## YTiGe in P4/nmm
MACE-MPA-0 (machine-learned potential) results
cell volume V: 125.4 Å³
number of atoms in the cell: 6
volume per atom: 20.90 Å³

## monoclinic BaPAs in P2_1/m
GGA-PBEsol results
conventional cell volume (Z = 2): 158.3 Å³

## tetragonal PbGeTi2O6 in I4mm
GGA-PBE results
volume of the unit cell (20 atoms): 279.3 Å³

## rhombohedral BiBa2SbO6
GGA-PBE results
unit cell volume (hexagonal axes, 30 atoms): 484.4 Å³